Computed values

HfRuIrZn in Pmmm was studied in r2SCAN meta-GGA (remark: metallic, and in good metals electrons carry most of the heat), where its K/G equals 2.74, its longitudinal sound velocity vL equals 4.67 km/s, its transverse acoustic velocity equals 2.31 km/s, its average sound velocity equals 2.60 km/s, its θD equals 312 K and its lower limit of lattice thermal conductivity equals 0.84 W m-1 K-1.
BaSnP2 in I-42d (temperature: 600, bands: hse06, carriers: electrons, doping: 19) was studied in strained cells' stresses (r²SCAN+rVV10), where its longitudinal modulus CL as entered in AMSET equals 64 GPa.
Within N12-SX, the ordered ZnSe0.5Te0.5(110) surface in I-42d (slab thickness = 10.4 Å) (remark: doubtful: it includes the strain energy of another functional's geometry) is found to have a surface energy of 0.29 J/m².
Tl3BSe2S in P21/m was studied in r²SCAN+rVV10, where its S 3p orbital occupancy per atom equals 4.5 and its sulfur 3p band centre (filled states only, valence band top at zero) equals -2.80 eV.
Within r2SCAN meta-GGA, δ-Ni2Al3 in P-3m1 is found to have a current spin polarization P (majority minus minority) of 0.00 %, a min. plasma freq. over all directions of 4.46 eV, a maximum directional plasma frequency ωp,max of 5.75 eV, a resistivity × mean free path (ρλ) of 14.3 10⁻¹⁶ Ω m², a ρ0λ along the optimal transport axis of 12.4 10⁻¹⁶ Ω m² and a resistivity–mean free path product along the least favorable axis of 20.9 10⁻¹⁶ Ω m².
Within HSE06+D3, TiSHCl in R3m (+1.6% biaxial strain in the (0001) plane) is found to have a theoretical minimum direct energy gap of 2.221 eV, an orientationally averaged effective hole mass (harmonic average) of 0.992 mₑ, a ΔE vs. the undeformed cell of 5.039 meV/atom and an average in-plane stress (tensile positive) of 3.714 GPa.
Sr2NiO3I in P4/nmm was studied in DFT (PBEsol), where its C13 equals 16.43 GPa, its C33 equals 29.04 GPa, its C44 equals 11.32 GPa, its largest atomic spin magnetic moment equals 0.626 μ_B, its Poisson's ratio νH in the Hill approximation equals 0.244 and its polycrystalline longitudinal elastic wave velocity vl equals 3.469 km/s.
Within HISS, ordered CaHf0.5Zr0.5As2 in P2/m is found to have a mean atomic volume of 22.9 Å3/atom.